DFT results

Y2PdAg in #225 by DFT (r2SCAN) → unit cell volume (Z = 4) 361.0 Å³
TiRuRhAl in #99 by DFT-PBEsol → unit cell volume 54.93 Å³, number of atoms in the cell 4
Lu2Rh3Ge5 in #15 by DFT (r2SCAN) → unit cell volume (Z = 4) 692.4 Å³
ordered In0.2Ga0.8P in #160 by GFN1-xTB (tight binding) → unit cell volume (hexagonal axes, 30 atoms) 689.7 Å³, volume per atom 22.99 Å³
potassium hexabromoosmate (K2OsBr6) in #12 by DFT-PBEsol → unit cell volume (18 atoms) 531.9 Å³
CoPdSn2 in P-3m1 by PET-OMat-S (machine-learned potential) → unit cell volume (4 atoms) 75.51 Å³, volume per atom 18.88 Å³
TiRu2P3 in P212121 by r2SCAN+rVV10 → unit cell volume 333.4 Å³, number of atoms in the cell 24
RuGa2 in #123 by vdW-DF-cx → unit cell volume (3 atoms) 49.95 Å³
BaPbWO5 in #12 by DFT (r2SCAN) → unit cell volume 561.9 Å³, number of atoms in the cell 32, volume per atom 17.56 Å³
LiLaGa6 in #123 by PET-OMat-S (machine-learned potential) → unit cell volume 157.8 Å³, number of formula units Z 1
Zn2STe in R3m by DFT-PBEsol → unit cell volume (hexagonal axes) 281.6 Å³, number of formula units Z 3, volume per atom 23.47 Å³
Ba3ZrHf2O9 in Cmmm by MACE-MPA-0+D3(BJ) (machine-learned potential) → unit cell volume 444.4 Å³, number of atoms in the cell 30, volume per atom 14.81 Å³
antiperovskite Ca3PbO in #221 by DFT (r2SCAN) → unit cell volume 113.1 Å³, number of atoms in the cell 5
Ti2SnO6 in #162 by r2SCANh → unit cell volume (Z = 1) 95.85 Å³, volume per atom 10.65 Å³
CoFe7 in #225 by DFT (r2SCAN) (remark: doubtful) → unit cell volume (32 atoms) 384.2 Å³
pyrochlore scandium disilicate in #227 by SevenNet-l3i5 (machine-learned potential) → unit cell volume 823.3 Å³, number of atoms in the cell 88, volume per atom 9.355 Å³
Sn3CdO4 in Amm2 by rVV10 → unit cell volume (16 atoms) 293.1 Å³, volume per atom 18.32 Å³
Ti8GaC4 in #87 by DFT (r2SCAN) → unit cell volume 346.3 Å³, number of atoms in the cell 26
Sc6AlIn3N10 in Amm2 by PET-OMat-S (machine-learned potential) → unit cell volume 470.3 Å³, number of atoms in the cell 40
Cu2MgCl4 in #39 by BEEF-vdW (remark: doubtful: this method may have relaxed the cell to another structure than the given one) → unit cell volume (Z = 4) 688.9 Å³
La2YIn3Se4S2 in #2 by DFT (r2SCAN) → unit cell volume 358.3 Å³, number of atoms in the cell 12, volume per atom 29.86 Å³
MgNbF6 in #12 by DFT (r2SCAN) → unit cell volume 231.4 Å³, number of atoms in the cell 16
Cu2HgGeS4 in #40 by DFT-PBEsol → unit cell volume (32 atoms) 634.8 Å³
Ag2NiRhF8 in #10 by r2SCAN+U → unit cell volume 166.1 Å³, number of formula units Z 1, volume per atom 13.84 Å³
Mg2AsN3 in Cmc21 by hybrid DFT (HSE06) → unit cell volume 287.3 Å³, number of atoms in the cell 24
KYTe2 in #166 by DFT-PBEsol → unit cell volume (hexagonal axes, Z = 3) 411.0 Å³
Pb3SnSTe3 in #160 by PET-MAD-S 1.6 (machine-learned potential) → unit cell volume (hexagonal axes) 775.4 Å³, number of atoms in the cell 24
Cr2Ir2CoNi in Pm by vdW-DF2 → unit cell volume (Z = 1) 78.65 Å³, volume per atom 13.11 Å³
ordered Mg0.25Cd0.25Zn0.5O in #160 by MACE-MPA-0 (machine-learned potential) → unit cell volume (hexagonal axes, 24 atoms) 321.6 Å³
Rb2BaSnSe4 in #121 by r2SCAN+rVV10 → unit cell volume 522.4 Å³, number of formula units Z 2, volume per atom 32.65 Å³
CdSn2As2 in R-3m by hybrid DFT (HSE06) → unit cell volume (hexagonal axes, Z = 3) 369.5 Å³
Cs2NaMoBr6 in #225 by r2SCAN+rVV10 → unit cell volume 1297 Å³, number of atoms in the cell 40, volume per atom 32.43 Å³